First-principles data

TbNi2P2 [I4/mmm] by DFT (r2SCAN) => formation energy from the elements -1.1 eV/atom
BaZn3ScGaO7 [P63mc] by DFT (r2SCAN) => formation energy from the elements -2.4 eV/atom